Computed values

Task: estimate the r²SCAN result for orthorhombic BaEr2S4 (Pnma, orthorhombic) (remark: 4f levels left out).
Answer: calculated smallest valence-to-conduction band separation at the same k-point 2.11 eV